Compound	Symmetry	Functional	Result
chromium vanadium bromide CrVBr6	Fdd2, no. 43	r2SCAN+U	volume of the conventional unit cell 1809 Å³; number of atoms in the cell 64
YScZn6 intermetallic	P4/mmm, no. 123	revTPSS	volume of the conventional unit cell 127.5 Å³; number of atoms in the cell 8
Mg5SSe4	I-4, no. 82	PET-MAD-S 1.6 (machine-learned potential)	volume of the conventional unit cell 512.1 Å³; number of formula units Z 2
vanadium manganese oxide V4Mn5O12	C2/c, no. 15	r2SCAN+rVV10	volume of the conventional unit cell 921.3 Å³; number of atoms in the cell 84
RbHS	P21/m	r2SCAN+rVV10	volume of the conventional unit cell 153.6 Å³; number of atoms in the cell 6
CaZnPH	P3m1, no. 156	HSE06	volume of the conventional unit cell (Z = 1) 64.40 Å³
strontium magnesium rhenium sulfide Sr2MgReS6	I4/m, no. 87	r2SCAN	volume of the conventional unit cell 433.7 Å³; number of formula units Z 2
CsBF4	Pnma	r2SCAN	volume of the conventional unit cell (Z = 4) 425.8 Å³
LaPd2Al intermetallic	Pnma, no. 62	r2SCAN	volume of the conventional unit cell (Z = 4) 320.5 Å³; volume per atom 20.03 Å³
Mn2CoPt2Cu3	Amm2	r2SCAN	volume of the conventional unit cell (Z = 2) 213.3 Å³
YRhBi2 intermetallic	C2/m, no. 12	PBEsol	volume of the conventional unit cell (Z = 4) 383.9 Å³
titanium germanide Ti5Ge3	P63/mcm, no. 193	r2SCAN	volume of the conventional unit cell (Z = 2) 256.5 Å³
Ta2AgAl intermetallic	I4/mmm, no. 139	r2SCAN	volume of the conventional unit cell 135.4 Å³; number of formula units Z 2
Ti5Ru3 intermetallic	P4/mmm, no. 123	HISS	volume of the conventional unit cell 117.8 Å³; number of formula units Z 1
Cs5AuAs2	R-3m	PET-OMat-S (machine-learned potential)	volume of the conventional unit cell (hexagonal axes) 1004 Å³; number of formula units Z 3
iridium palladium nickel germanide Ir2PdNiGe4	Pm, no. 6	PBEsol	volume of the conventional unit cell (Z = 1) 120.0 Å³